Calculated properties

1. hexagonal AlIrTh (P-62m): DFT-r2SCAN average partial charge on thorium by Bader partitioning 1.66 e, average partial charge on iridium by Bader partitioning -2.97 e, average partial charge on aluminum by Bader partitioning 1.31 e